| Compound | Space group | System | Functional | Result |
|---|---|---|---|---|
| cubic Laves phase UAl$_{2}$ | - | ε = +2.4% along [001], all other strain components zero | PET-OMat-S (machine-learned potential) | energy relative to the unstrained cell 6.388 meV/atom; uniaxial stress, positive in tension 4.312 GPa |
| KNbSe$_{2}$ | R3m | - | r2SCAN+rVV10 | magnetic moment 0.00 μB per atom |